DFT results

Task: estimate the PET-OMat-S (machine-learned potential) result for Cu2ZnGeS2Se2 (P1).
Answer: unit-cell volume (Z = 1) 165.7 Å³